Formula, Space group, Method, Result
K2Zr(IO3)6, R-3, r2SCAN meta-GGA, conventional cell volume (hexagonal axes) 1305 Å³; number of atoms in the cell 81
corundum-type gallium oxide, -, HSE06 hybrid DFT, conventional cell volume (hexagonal axes) 290.1 Å³; number of atoms in the cell 30
AuPuO5, P-1, r2SCAN meta-GGA, conventional cell volume (7 atoms) 102.5 Å³
Ti2CoPd, P4/mmm, r2SCAN+rVV10, conventional cell volume 55.74 Å³; number of formula units Z 1